Simulation summary

| Crystal | Space group | Method | Conventional cell volume [Å³] | Number of atoms in the cell |
|---|---|---|---|---|
| zincblende cadmium telluride | - | PET-OMat-S+D3(BJ) (machine-learned potential) | 277.8 | 8 |
| TeCl4 | C2/c | SCAN | 2474 | 80 |